Calculated properties

compound & space group & functional & result \\
\hline
Cs2RbYF6 & Fm-3m & DFT (r2SCAN) & unit cell volume (Z = 4) 898.1 Å³ \\
Zn3VO5 & P-1 & r²SCAN+U & unit cell volume (36 atoms) 378.4 Å³ \\
Pb2ZrSnO6 & P4mm & MACE-MPA-0 (machine-learned potential) & unit cell volume (10 atoms) 147.5 Å³; volume per atom 14.75 Å³ \\
NaLaHf2O6 & R3 & WC & unit cell volume (hexagonal axes, Z = 3) 395.2 Å³ \\
Mg2CdZn2Se5 & I-4m2 & DFT (r2SCAN) & unit cell volume 506.1 Å³; number of formula units Z 2 \\
MoAs & P63/mmc & DFT (PBEsol) & unit cell volume 126.8 Å³; number of atoms in the cell 8 \\
Ga2PSb & P-4m2 & DFT (PBEsol) & unit cell volume 96.21 Å³; number of atoms in the cell 4 \\
Ru2GaAl & Fm-3m & optB88-vdW & unit cell volume (16 atoms) 219.0 Å³ \\
Ta5Ge3N & P63/mcm & DFT (r2SCAN) & unit cell volume 268.7 Å³; number of atoms in the cell 18; volume per atom 14.93 Å³ \\
TaNbO5 & I4mm & revPBE & unit cell volume 271.2 Å³; number of formula units Z 2 \\
TiWCo2Si4 & P2/m & PET-OMat-S (machine-learned potential) & unit cell volume (Z = 1) 105.6 Å³ \\
Rh2FeSn & I4/mmm & rev-vdW-DF2 & unit cell volume 119.6 Å³; number of atoms in the cell 8 \\
Mo3VSe8 & Pmm2 & optB88-vdW & unit cell volume 256.0 Å³; number of atoms in the cell 12 \\
Mg2Ir5CoB2 & P4/mbm & PET-OMat-S (machine-learned potential) & unit cell volume 259.0 Å³; number of atoms in the cell 20; volume per atom 12.95 Å³ \\
B2 LiPd & - & DFT (LDA) & unit cell volume 24.33 Å³; number of formula units Z 1; volume per atom 12.16 Å³ \\
Fe8Al3 & R-3m & DFT (r2SCAN) & unit cell volume (hexagonal axes, 33 atoms) 399.6 Å³ \\
SrZn5 & P6/mmm & DFT (PBE) & unit cell volume 106.9 Å³; number of atoms in the cell 6 \\
monoclinic CeNbO4 & - & DFT (PBEsol) & unit cell volume 310.0 Å³; number of atoms in the cell 24; volume per atom 12.91 Å³ \\
InGaN2 & P-4m2 & DFT (PBEsol) & unit cell volume (4 atoms) 53.26 Å³ \\
Ta3Ge2Si4 & C222 & DFT (r2SCAN) & unit cell volume 269.0 Å³; number of formula units Z 2 \\
NiPd2H & P-3m1 & DFT (r2SCAN) & unit cell volume (4 atoms) 43.88 Å³; volume per atom 10.97 Å³ \\
LiZn2AlSe4 & I-4 & DFT (PBEsol) & unit cell volume (Z = 2) 358.4 Å³ \\
NaNbO3 & Amm2 & DFT (PBE) & unit cell volume (10 atoms) 127.1 Å³ \\
In3GeO6 & Ia-3 & DFT (r2SCAN) & unit cell volume (80 atoms) 1003 Å³ \\
HfTi2Sn & Cmcm & DFT (r2SCAN) & unit cell volume (16 atoms) 308.3 Å³ \\
C10H12P2O4 & P-1 & HSE06+D3 & unit cell volume (Z = 1) 303.5 Å³; volume per atom 10.84 Å³ \\
IrCu2Al3 & Cmmm & PET-OMAD-S (machine-learned potential) & unit cell volume (12 atoms) 156.8 Å³ \\
Ca3ScNSb2 & Immm & PET-OMat-S (machine-learned potential) & unit cell volume (14 atoms) 343.4 Å³; volume per atom 24.53 Å³ \\
HfZr2SnO8 & Pmm2 & PET-OMat-S (machine-learned potential) & unit cell volume (12 atoms) 139.4 Å³ \\
Sc2ZnB2 & Cmmm & DFT (r2SCAN) & unit cell volume 134.2 Å³; number of atoms in the cell 10 \\
Cs2Pb2BrCl5 & Cm & DFT (PBEsol) & unit cell volume 675.5 Å³; number of formula units Z 2 \\
SnPb2SiCGe3 & Amm2 & DFT (PBEsol) & unit cell volume (Z = 2) 392.2 Å³; volume per atom 24.51 Å³ \\